{"formula": "NiGe2", "sg": "Pnnm", "xc": "PBEsol", "frequency of the lowest Γ-point optical mode (negative values denote imaginary frequencies) [cm-1]": 59.90, "electron-phonon coupling constant λ": 0.389, "average distance an electron travels between collisions at room temperature [nm]": 8.104}
{"formula": "O8P2SrTa", "sg": "C2/m, #12", "case": "+2% (001) biaxial strain", "xc": "PBEsol", "frequency of the lowest Γ-point optical mode (negative values denote imaginary frequencies) [cm-1]": 45.00}
{"formula": "Ba2HfS4", "sg": "I4/mmm", "case": "-1.5% biaxial strain in the (001) plane", "xc": "r²SCAN", "frequency of the lowest Γ-point optical mode (negative values denote imaginary frequencies) [cm-1]": 62.48}
{"formula": "Pb5S5SnTe", "sg": "P3m1, #156", "case": "-1% (11-20) biaxial strain", "xc": "r2SCAN+rVV10", "frequency of the lowest Γ-point optical mode (negative values denote imaginary frequencies) [cm-1]": 21.27}
{"formula": "Sc4Ir2Pt", "sg": "R-3m", "xc": "PET-MAD-S 1.6 (machine-learned potential)", "frequency of the lowest Γ-point optical mode (negative values denote imaginary frequencies) [cm-1]": 82.97}
{"formula": "Al2CoCuNi", "sg": "P3m1, #156", "xc": "PBEsol", "frequency of the lowest Γ-point optical mode (negative values denote imaginary frequencies) [cm-1]": 140.2}
{"formula": "CsO", "sg": "Cmce", "xc": "r²SCAN", "frequency of the lowest Γ-point optical mode (negative values denote imaginary frequencies) [cm-1]": 36.11, "average high-frequency dielectric constant": 3.034, "long-wavelength index of refraction (isotropic average)": 1.742}
{"formula": "AlCr2Mn3", "sg": "P4/mmm, #123", "case": "under 5 GPa pressure", "xc": "PET-OMat-S (machine-learned potential)", "frequency of the lowest Γ-point optical mode (negative values denote imaginary frequencies) [cm-1]": 141.1}